PbGe5Se6 in P-62m, No. 189 by r2SCAN (remark: doubtful: the cell and its end members may not have kept one structure) → excess enthalpy over a mechanical mixture of P63/mmc PbSe and P63/mmc GeSe 13.57 meV per atom